First-principles data

## TiO<sub>2</sub> (100) [P4<sub>2</sub>/mnm] grown on rhombohedral SrNiF<sub>6</sub> (11-20)
r²SCAN+rVV10 results
work of separation: 0.272 J/m²
shortest interatomic distance across the interface: 2.06 Å
interface dipole Δ: 0.163 eV

## Pnma BiF3(100) on R-3m Sb2Te2Se(0001)
r²SCAN+rVV10 results
work of separation: 0.351 J/m²
shortest interatomic distance across the interface: 3.23 Å
interface dipole Δ: 0.333 eV

## P63/mmc MnBi(10-10) on Pm-3m BaNbO3(110)
r²SCAN+rVV10 results
work of separation: 0.585 J/m²
shortest interatomic distance across the interface: 1.90 Å

## P63/mmc Ti(0001) on P-4m2 InGaAs2(100) [zincblende (110)]
r²SCAN+rVV10 results
remark: this method failed a lab check: work of separation
work of separation: 2.70 J/m²

## orthorhombic PbO (100) grown on α-Li<sub>2</sub>O (111)
r²SCAN+rVV10 results
work of separation: 0.283 J/m²
shortest interatomic distance across the interface: 2.89 Å
interface dipole Δ: 0.357 eV

## inverse perovskite Ti<sub>3</sub>InN (100) grown on cubic TbHg (100)
r²SCAN+rVV10 results
work of separation: 2.58 J/m²
shortest interatomic distance across the interface: 2.41 Å
ΔΦ (Ti<sub>3</sub>InN relative to TbHg): 0.203 eV

## F-43m GaAs(110) on Fd-3m Ge(110)
r²SCAN+rVV10 results
work of separation: 2.10 J/m²
shortest interatomic distance across the interface: 2.44 Å
interface dipole Δ: -0.143 eV

## Fm-3m KI(100) on P4/nmm SnO(001)
r²SCAN+rVV10 results
work of separation: 0.18 J/m²
shortest interatomic distance across the interface: 3.85 Å
interface dipole Δ: -0.15 eV

## face-centered cubic Au (100) grown on cubic SnF<sub>3</sub> (100)
r²SCAN+rVV10 results
remark: this method failed a lab check: work of separation
work of separation: 0.344 J/m²

## tetragonal Ba<sub>2</sub>PbO<sub>4</sub> (001) grown on hexagonal BeO (10-10)
r²SCAN+rVV10 results
work of separation: 1.47 J/m²
shortest interatomic distance across the interface: 1.66 Å
interface dipole Δ: -2.78 eV

## Fd-3m Ge(110) on I-42d ZnGeAs2(110)
r²SCAN+rVV10 results
work of separation: 2.10 J/m²
shortest interatomic distance across the interface: 2.39 Å
interface dipole Δ: 0.0434 eV

## Zr-ended SrZrO<sub>3</sub> (101)–Cu (111) interface
r²SCAN+rVV10 results
remark: this method failed a lab check: a work of adhesion's change between two substrates
work of separation: 1.17 J/m²
min(W<sub>sep</sub>, 2γ_metal): 1.17 J/m²
contact angle (CA): 112 degrees